* ZrIr$_2$ in contact with H-terminated diamond(100): r2SCAN interface energy 2.36 J/m^2
* HfMo$_2$ in contact with ZnO(0001): r2SCAN interface energy -4.00 J/m^2
* La in contact with Cd$_2$SeTe(110): r2SCAN interface energy -4.26 J/m^2
* V$_3$Si in contact with Si(110), with N segregated at the interface: r2SCAN interface energy 0.56 J/m^2
* RhSb in contact with InGaP$_2$(001): r2SCAN interface energy 0.74 J/m^2
* GdSi$_2$ in contact with diamond(100): r2SCAN interface energy 3.65 J/m^2
* VIr in contact with ZnTe(001): r2SCAN interface energy 1.70 J/m^2
* Pd$_3$Sn in contact with ZnO(000$\bar{1}$): r2SCAN interface energy 1.24 J/m^2
* IrSi in contact with Si(111), with Al segregated at the interface: r2SCAN interface energy 0.61 J/m^2
* Zr$_3$Si$_2$ in contact with InP(110): r2SCAN interface energy 0.32 J/m^2
* Re in contact with CdZnTe$_2$(001): r2SCAN interface energy 1.73 J/m^2
* ZrSi on Si(111), with segregated S: r2SCAN interface energy 0.40 J/m^2